Calculated properties

We ran r2SCAN+U on tetragonal potassium manganese fluoride [#140] and found that its volume of the unit cell (20 atoms) is 292.8 Å³ and its volume per atom is 14.64 Å³.
When In4NAs3 [#8] is calculated with vdW-DF-C09, the cell volume V is 402.0 Å³ and the number of formula units Z is 2.
When SrPbCl4 [#31] is calculated with r2SCAN+rVV10, the unit cell volume is 306.7 Å³ and the number of atoms in the cell is 12.
We ran r²SCAN on rock salt sodium hydride and found that its volume of the conventional unit cell is 110.2 Å³, its number of atoms in the cell is 8 and its volume per atom is 13.78 Å³.
We ran r2SCAN+rVV10 on K2AgRhBr6 [#164] and found that its volume of the conventional unit cell is 303.7 Å³, its number of formula units Z is 1 and its volume per atom is 30.37 Å³.
We ran r²SCAN on strontium monosilicide (SrSi) [#62] and found that its unit cell volume (8 atoms) is 220.6 Å³ and its volume per atom is 27.57 Å³.
When Ta3Co2B3Te [#12] is calculated with r2SCAN+rVV10, the unit cell volume (36 atoms) is 480.2 Å³.
When lead zirconate (PbZrO3) [#148] is calculated with r²SCAN, the unit cell volume (hexagonal axes, Z = 6) is 521.7 Å³.
When CrNi2Ir [#51] is calculated with r²SCAN, the volume of the conventional unit cell is 96.32 Å³ and the number of formula units Z is 2.
When GaAl3P2Sb2 [#160] is calculated with HSE, the unit-cell volume (hexagonal axes, 24 atoms) is 592.5 Å³ and the volume per atom is 24.69 Å³.
We ran r²SCAN on Ta3Pt [#223] and found that its unit-cell volume (8 atoms) is 137.7 Å³.
When dicesium trisulfide (Cs2S3) [#36] is calculated with GGA-PBEsol, the volume of the conventional unit cell is 662.5 Å³ and the number of atoms in the cell is 20.